monoclinic In₂Ag₂SeS₃ [C2], Se antisite on the S site, growth environment most conducive to this defect, lattice site 4c (0.25, 0.23, 0.26) by r2SCAN+rVV10 with HSE06 band edges -> formation energy with Fermi level at valence band top (charge 0) 0.00 eV
trigonal Ba₃P₆O₆N₈ [P-3], interstitial H, Δμ at the growth limit of lowest defect ΔH_f by r2SCAN with HSE06 band edges -> formation energy with Fermi level at valence band top (charge +1) -0.98 eV, formation energy with Fermi level at valence band top (charge -1) 4.45 eV
α-Al2O3 [R-3c], interstitial N, in the growth that favours it most by r2SCAN with HSE06 band edges (remark: further charges may be stable) -> formation energy with Fermi level at valence band top (charge +2) 3.96 eV, formation energy with Fermi level at valence band top (charge +1) 6.18 eV, formation energy with Fermi level at valence band top (charge 0) 8.24 eV, formation energy with Fermi level at valence band top (charge -1) 12.20 eV, formation energy with Fermi level at valence band top (charge -2) 18.80 eV
cubic ordered Cd₀.₁₂₅Zn₀.₈₇₅Se [F-43m], Li on the Zn site, 4b lattice site, (x, y, z) = (0.5, 0.5, 0.5), growth limit where this defect forms most easily by r2SCAN with HSE06 band edges -> formation energy with Fermi level at valence band top (charge +1) 1.28 eV, formation energy with Fermi level at valence band top (charge 0) 0.92 eV, formation energy with Fermi level at valence band top (charge -1) 1.04 eV